First-principles data

Within derived from Eliashberg theory (on r2SCAN's linear response, with PBEsol's spin-orbit correction), HfNbV3Mo (No. 160) (spin-orbit: if heavy) is found to have a thermodynamic critical magnetic field at 0 K of 132 mT.